Computed values

crystal  space group  theory  reflectance (450 nm) [%]  reflectance (550 nm) [%]  reflectance (633 nm) [%]  reflectance (650 nm) [%]
TiFe3C  Pm-3m  r2SCAN  55  53  53  54